Computed values

| Formula | Symmetry | Method | Remark | Result |
|---|---|---|---|---|
| Na₂LiPaSe₄ | P2/m | r2SCAN+rVV10 | - | cell volume (8 atoms) 193.5 Å³ |
| Mg₃Y₃Pd₂Au | P6̄2m | PBEsol | - | cell volume (Z = 1) 192.4 Å³ |
| huanzalaite (magnesium tungsten oxide) | - | r2SCAN | - | cell volume (12 atoms) 131.3 Å³ |
| Li₂CuTaTe₄ | P4̄2m | PBEsol | doubtful | cell volume 246.1 Å³; number of formula units Z 1 |
| Hf2TiTe6 | P-3m1 | r2SCAN+D3(BJ) | - | cell volume 265.2 Å³; number of atoms in the cell 9 |
| AuCuSn₂ | P3̄m1 | PBE | - | cell volume 87.27 Å³; number of atoms in the cell 4 |
| NaScRh₂ | Fm3̄m | r2SCAN | - | cell volume (Z = 4) 257.3 Å³ |
| BaCaZr₂O₆ | Imm2 | MACE-MPA-0 (machine-learned potential) | - | cell volume (20 atoms) 289.9 Å³ |
| PbBiVO₅ | C2/m | r2SCAN | - | cell volume 487.4 Å³; number of atoms in the cell 32 |
| Al5N2Sb3 | Cm | PET-MAD-S 1.6 (machine-learned potential) | - | cell volume 393.1 Å³; number of formula units Z 2 |
| La₂CdO₄ | Cmce | SevenNet-0 (machine-learned potential) | - | cell volume 462.9 Å³; number of atoms in the cell 28 |
| NbAs (niobium arsenide) | P6̄m2 | CHGNet 0.3.0 (machine-learned potential) | - | cell volume 35.83 Å³; number of atoms in the cell 2; volume per atom 17.91 Å³ |